Simulation summary

Formula  Space group  System  Functional  Remark  Result
tetragonal CaF2  P42/mnm  -  r2SCAN  -  √⟨u_c²⟩ of Ca at 298 K 0.084 Å; square root of the mean-square displacement (MSD) of Ca along an axis normal to c at 298 K 0.110 Å; √⟨u_c²⟩ of F at 298 K 0.109 Å; square root of the mean-square displacement (MSD) of F along an axis normal to c at 298 K 0.149 Å
triclinic ZnGa2Te2Se2  P1  -  HSE06  -  calculated E_g (direct) 2.10 eV; calculated energy gap including spin-orbit interaction 1.93 eV; calculated smallest direct gap including spin–orbit coupling (SOC) 1.93 eV
monoclinic TlZn2I5  C2  -  HISS+SOC  -  calculated minimum vertical band gap 3.816 eV; hole conductivity effective mass (directional harmonic mean) 1.206 mₑ
tetragonal ZrSiS  P4/nmm  conduction electrons  r2SCAN + spin-orbit coupling  The undoped crystal's own electrons and holes change the coefficient by 10 μV/K or more up to 10²⁰ per cm³ at 300 K, up to 10²¹ at 600 K and up to 10²¹ at 900 K, and the second set's often at heavier doping and lower temperature too. Those values, of which some even have their sign reversed, hang on the overlap, and on giving electrons and holes the same relaxation time. r2SCAN can close a real gap  thermoelectric power (TEP) at 900 K with doping of 1e+18 per cubic centimetre 20 uV/K; thermoelectric power (TEP) at 900 K with doping of 1e+19 per cubic centimetre 19 uV/K